formula; space group; case; functional; remark; me* [m0]
tetragonal TaScSr2O6; P4/mmm; -; DFT-PBEsol; -; 0.57
orthorhombic C13H6F3I2N; P212121; -; r²SCAN+D3(BJ); -; 4.49
triclinic C16H14Cl2N2; P-1; -; r²SCAN+rVV10; -; 3.40
monoclinic InSr2IO6; C2/m; -; DFT (r2SCAN); -; 0.40
hexagonal CaS; P63/mmc; -; DFT (r2SCAN); -; 0.54
Cd5ZnSSe5; P3m1; -3% biaxial strain in the (0001) plane; hybrid DFT (HSE06); -; 0.12
monoclinic PtPd2Y3Li3Si3; Cm; Cm order; SOGGA11; -; 0.50
SrSnO3; R-3; -; DFT (r2SCAN); -; 0.38
monoclinic AlIn5P6; Pm; +2.25% biaxial strain in the (010) plane; DFT-PBEsol; -; 0.06
TbHoCF2; P3m1; -; DFT (r2SCAN); -; 0.55
Li5NIBr; Imm2; -; DFT (r2SCAN); -; 0.37
monoclinic ordered Hf0.5Ti0.5O2; Pm; on the lattice of HfZrO4; DFT (r2SCAN); doubtful; 2.29
Cs2AsOF5; I4mm; -; DFT (r2SCAN); -; 0.85
Pb2TeO5; C2/m; -; hybrid DFT (HSE06); -; 0.58
GaSbF6; C2/m; -; DFT (r2SCAN); -; 0.72
tetragonal PbSnZnBeP4; I-4; -; hybrid DFT (HSE06); doubtful; 0.32
Na2Pd(SO4)2; P-1; -; DFT (r2SCAN); -; 19.00
rhombohedral CdBaPH; R-3m; -; DFT (r2SCAN); -; 0.39
trigonal TiAs2O6F2; P-3; -; rVV10; doubtful; 1.92
rhombohedral BaB2HfO6; R-3; -; DFT-PBEsol; -; 1.06
CsCe2Cl6; P-31m; -; r²SCAN+U; -; 8.80
LiNpSb2O8; Cmmm; -; DFT (r2SCAN); -; 1.30
trigonal W2Tl3NaO8; P-3m1; -; DFT (r2SCAN); -; 0.73
Li3ReO4; Imm2; -; DFT (r2SCAN); -; 2.08